| compound | symmetry | method | total magnetic moment [μB/formula unit] |
|---|---|---|---|
| As2Cs2Ni | Cmcm, no. 63 | r2SCAN | 0.00 |